Q: What does DFT (r2SCAN) give for cubic AlFeMnTi (F$\bar{4}$3m)?
A: The magnetic moment is 1.02 Bohr magnetons per atom.

Task: estimate the r2SCAN+rVV10 result for Rb4BaAs2Se (I4/mcm).
Answer: magnetic moment 0.00 Bohr magnetons per atom

Q: What does r2SCAN+rVV10 give for tetragonal BeP$_{2}$O$_{6}$ (P4$_{3}$2$_{1}$2)?
A: The magnetic moment is 0.00 Bohr magnetons per atom.

Q: What does r2SCAN+rVV10 give for orthorhombic ordered AuBr$_{0.5}$Cl$_{0.5}$ (Pmmn)?
A: The magnetic moment is 0.00 Bohr magnetons per atom.

Task: estimate the HSE06+D3 result for alpha-ZrNCl (Pmmn).
Answer: magnetic moment 0.00 Bohr magnetons per atom

Task: estimate the DFT (r2SCAN) result for cubic Ru$_{2}$Sc (Fd$\bar{3}$m) (remark: the magnetic order is undecided).
Answer: magnetic moment 0.10 Bohr magnetons per atom

Q: What does r2SCAN+rVV10 give for trigonal Bi$_{3}$Te$_{3}$BrCl$_{2}$ (P31m)?
A: The magnetic moment is 0.00 Bohr magnetons per atom.

Q: What does DFT (r2SCAN) give for orthorhombic SbO$_{3}$H (Fdd2)?
A: The magnetic moment is 0.00 Bohr magnetons per atom.

Task: estimate the DFT (r2SCAN) result for monoclinic TaCrO$_{4}$ (P2/c).
Answer: magnetic moment 0.00 Bohr magnetons per atom

Task: estimate the r2SCAN+rVV10 result for rhombohedral Zr$_{3}$Cd$_{2}$Se$_{8}$ (R$\bar{3}$m).
Answer: magnetic moment 0.00 Bohr magnetons per atom

Q: What does DFT (r2SCAN) give for NaAsTe2 (Cc)?
A: The magnetic moment is 0.00 Bohr magnetons per atom.

Q: What does DFT (r2SCAN) give for Li2Mg3Sn2 (Ibam)?
A: The magnetic moment is 0.00 Bohr magnetons per atom.

Q: What does rev-vdW-DF2 give for trigonal InPb$_{2}$I$_{5}$ (P3m1)?
A: The magnetic moment is 0.00 Bohr magnetons per atom.

Task: estimate the r2SCAN+rVV10 result for Zn2Br7Cl (C2/c).
Answer: magnetic moment 0.00 Bohr magnetons per atom

Task: estimate the optB86b-vdW result for monoclinic InBi$_{2}$S$_{4}$Cl (C2/m).
Answer: magnetic moment 0.00 Bohr magnetons per atom

Q: What does DFT (r2SCAN) give for triclinic CuK$_{4}$O$_{4}$ (P$\bar{1}$)?
A: The magnetic moment is 0.00 Bohr magnetons per atom.